KAlS2 (R-3m) / DFT-PBEsol / lowest Γ-point phonon frequency excluding acoustic modes (imaginary reported as negative) 116.7 cm⁻¹ / one-third of the trace of the high-frequency dielectric tensor 5.125 / average lattice thermal conductivity at 300 K 5.029 W/(m K) / lattice thermal conductivity perpendicular to the c axis at 300 K 5.779 W/(m K) / lattice thermal conductivity κL along c at 300 K 3.529 W/(m K) / mean κ_lat of the monoisotopic crystal at T = 300 K 5.066 W/(m K)
HgAlSbTe (#160) / TASK / directional harmonic mean hole mass ⟨1/mh*⟩⁻¹ 0.168 m₀
YMg₆Ag₄ (#187) / DFT-r2SCAN / K0 59 GPa
AgMgAsO₄ (#82), point defect Cr(Mg) / r2SCAN with HSE06 band edges (remark: further charges may be stable) / no. of unpaired e⁻ (charge +2) 2 / no. of unpaired e⁻ (charge +1) 3 / no. of unpaired e⁻ (charge 0) 4